DFT results

hexagonal V2AlC (0001)/orthorhombic Si2N2O (010); r2SCAN+rVV10 with HSE06 band edges (remark: this method failed a lab check: a barrier's change between two metals on one substrate); Schottky barrier height for electrons 3.62 eV; Schottky barrier height for holes 3.03 eV
AlGaN2 (000-1) covered by Cu; r2SCAN with HSE06 band edges (remark: this method failed its lab check); Schottky barrier height for electrons 3.16 eV; Schottky barrier height for holes 1.02 eV
Ta2O5 (111) covered by Ir (111); r2SCAN+rVV10 with HSE06 band edges; Schottky barrier height for electrons 1.55 eV
TaN (100)/phosphorene monolayer junction; r2SCAN+rVV10 with HSE06 band edges (remark: the sheet didn't stay whole; this method failed a lab check: a barrier's change between two contacts, against spectra); Schottky barrier height for electrons 0.387 eV; Schottky barrier height for holes 1.13 eV
body-centered cubic V (100)/rhombohedral AgScO2 (01-12); r2SCAN+rVV10 with HSE06 band edges (remark: this method failed a lab check: a barrier's change between two metals on one substrate); Schottky barrier height for electrons 1.00 eV; Schottky barrier height for holes 2.52 eV
Fm-3m TaC(100) on P21/c As2S3(010); r2SCAN+rVV10 with HSE06 band edges (remark: this method failed a lab check: a barrier's change between two metals on one substrate); Schottky barrier height for electrons 0.772 eV; Schottky barrier height for holes 1.93 eV
HfGa3 on AlGaN2(000-1); r2SCAN with HSE06 band edges (remark: this method failed its lab check); Schottky barrier height for electrons 1.63 eV; Schottky barrier height for holes 2.56 eV
NbB2 on β-Ga2O3(100); r2SCAN with HSE06 band edges (remark: this method failed its lab check); Schottky barrier height for electrons 0.36 eV; Schottky barrier height for holes 3.83 eV
InP (100) covered by C49-TiSi2; r2SCAN with HSE06 band edges (remark: this method failed a lab check: a barrier's change between two contacts on one III–V crystal; this method failed a lab check: a barrier's change between two nitrides or other such compounds on Si or Ge); Schottky barrier height for electrons 0.28 eV; Schottky barrier height for holes 1.05 eV
tetragonal Hf2Si (001)/cubic AlP (110); r2SCAN+rVV10 with HSE06 band edges (remark: this method failed a lab check: a barrier's change between two metals on one substrate); Schottky barrier height for electrons 0.87 eV; Schottky barrier height for holes 1.40 eV
film of a-Be0.6Y0.4O1.2 on GaN; r2SCAN with hybrid band edges (remark: a learned potential made the glass; this method failed a lab check: barrier for electrons); conduction band offset (insulator minus the semiconductor) 2.047 eV
cubic CoSi (110)/cubic BP (110); r2SCAN+rVV10 with HSE06 band edges (remark: this method failed a lab check: a barrier's change between two metals on one substrate); Schottky barrier height for electrons 1.35 eV; Schottky barrier height for holes 0.60 eV
Ti3Cu4 on CdS(10-10); r2SCAN with HSE06 band edges (remark: this method failed its lab check); Schottky barrier height for electrons 0.08 eV; Schottky barrier height for holes 2.09 eV
Ru (0001)/ZrSe3 monolayer junction; r2SCAN+rVV10 with HSE06 band edges (remark: the sheet didn't stay whole; this method failed a lab check: a barrier's change between two contacts, against spectra); Schottky barrier height for electrons 0.124 eV; Schottky barrier height for holes 1.10 eV
face-centered cubic Pt (110)/cubic ZnS (110); r2SCAN+rVV10 with HSE06 band edges (remark: this method failed a lab check: a barrier's change between two metals on one substrate); Schottky barrier height for electrons 1.30 eV; Schottky barrier height for holes 2.11 eV [measured: Pt on ZnS: Schottky barrier for electrons 1.84 eV (300 K, vacuum cleaved, photoresponse)]
AlGaN2 (0001) covered by Y2C; r2SCAN with HSE06 band edges (remark: this method failed its lab check); Schottky barrier height for electrons 1.55 eV; Schottky barrier height for holes 2.64 eV
Bi substituting for Si at the Ti5Si3(10-11)/Si(001) interface, 1.69×10¹⁴ atoms/cm²; HSE06 hybrid DFT (remark: another sort of site lies lower; a lone dopant may differ; an idealized interface; the same calculation in r2SCAN failed its lab check); ΦBn 0.26 eV; φB,p 0.89 eV
Ni(001) on CaCO3(10−14) (calcite structure); r2SCAN+rVV10 with HSE06 band edges; Schottky barrier height for electrons 3.46 eV
monoclinic MoO2 (010)/cubic NaBr (100); r2SCAN+rVV10 with HSE06 band edges (remark: this method failed a lab check: a barrier's change between two metals on one substrate); Schottky barrier height for electrons 3.39 eV; Schottky barrier height for holes 1.95 eV
antifluorite Rh2P (100)/orthorhombic Sb2Se3 (100); r2SCAN+rVV10 with HSE06 band edges (remark: this method failed a lab check: a barrier's change between two metals on one substrate); Schottky barrier height for electrons 0.474 eV; Schottky barrier height for holes 0.867 eV
amorphous Ti0.7Ta0.3O1.56N0.39 on GaN; r2SCAN with hybrid band edges (remark: a learned potential made the glass; this method failed a lab check: barrier for electrons); conduction band offset (insulator minus the semiconductor) 0.452 eV
hexagonal C (0001)/tetragonal Ag2BaGeS4 (110); r2SCAN+rVV10 with HSE06 band edges (remark: this method failed a lab check: a barrier's change between two metals on one substrate); Schottky barrier height for electrons 1.30 eV; Schottky barrier height for holes 0.330 eV
Si (110) covered by Ta2AlC; r2SCAN with HSE06 band edges (remark: this method failed its lab check); Schottky barrier height for electrons 0.23 eV; Schottky barrier height for holes 0.89 eV
IrO2 (110)/PdS2 monolayer junction; r2SCAN+rVV10 with HSE06 band edges (remark: the sheet didn't stay whole; this method failed a lab check: a barrier's change between two contacts, against spectra); Schottky barrier height for electrons 1.153 eV; Schottky barrier height for holes 1.084 eV